- tetragonal FeZrSi (P4/nmm): r²SCAN slope of ln(magnetic moment) vs. ln(volume) 1.09, incompressibility K 147 GPa
- orthorhombic Cr6CaGe6 (Amm2): r²SCAN slope of ln(magnetic moment) vs. ln(volume) 1.26, incompressibility K 81.7 GPa
- orthorhombic titanium(II) telluride (Pnma): r²SCAN slope of ln(magnetic moment) vs. ln(volume) 3.62, incompressibility K 49.7 GPa
- tetragonal CuTiZr4 (P4/mmm): r²SCAN slope of ln(magnetic moment) vs. ln(volume) 1.72, incompressibility K 97.9 GPa
- monoclinic FeTi2Si2 (C2/m): r²SCAN slope of ln(magnetic moment) vs. ln(volume) 7.12, incompressibility K 148 GPa
- orthorhombic FeCaN3 (Cmcm): r²SCAN slope of ln(magnetic moment) vs. ln(volume) 1.30, incompressibility K 90.4 GPa
- cubic ZnPtCoTi (F-43m): r²SCAN slope of ln(magnetic moment) vs. ln(volume) 0.97, incompressibility K 183 GPa
- Nb2CrMn3 (R-3m): r²SCAN slope of ln(magnetic moment) vs. ln(volume) 2.74, incompressibility K 131 GPa
- hexagonal Fe3Ta2Si (P6_3/mmc): r²SCAN slope of ln(magnetic moment) vs. ln(volume) 2.13, incompressibility K 203 GPa
- tetragonal Mg4Y3 (I4/mmm): r²SCAN slope of ln(magnetic moment) vs. ln(volume) 6.14, incompressibility K 40.0 GPa